DFT results

With PBEsol on HSE06 bands+SOC, we obtain for AlBP2 (R3m, no. 160) an electron mobility (⊥ c, 300 K) of 393.7 cm²/Vs and a μ_e,⊥(300 K) along the strain-plane normal of 393.7 cm²/Vs.